Computed values

Within r2SCAN+D3(BJ), SnGeSSe₃ (Pm, no. 6) (remark: doubtful: the gap is so narrow that the bands may be inverted) is found to have a hole mass (harmonic mean over directions) of 0.483 m_e.

W₂Ru₅Ir (I4/mmm, no. 139) was studied in r2SCAN, where its unscreened plasma energy of free electrons equals 6.94 eV, its lowest plasmon equals 10.17 eV, its plasmonic quality −ε1/ε2 at 633 nm equals 0.11, its sunlight absorbed by an opaque piece equals 30 %, its daylight through a 10 nm film equals 9 % and its width of hyperbolic range equals 0.00 eV.